r²SCAN with HSE06 band edges gives Pb on Sm's site in Pb2SmAl3O8 (Pn-3m) (in the growth that favours it most) (remark: The perfect crystal gains by a distortion that a defect or a carrier set off in another calculation, so it is probably unstable at 0 K, and these numbers are for the undistorted form) a formation energy with Fermi level at valence band top (charge +1) of -0.46 eV, a formation energy with Fermi level at valence band top (charge 0) of 0.72 eV and a formation energy with Fermi level at valence band top (charge -1) of 2.46 eV.